Simulation summary

Formula  Symmetry  Functional  Total spin moment [μB per formula unit]
Zr₂Nb₂C₃  #12  r2SCAN+rVV10  0.00
Rb2KScF6  P21/c  DFT (r2SCAN)  0.00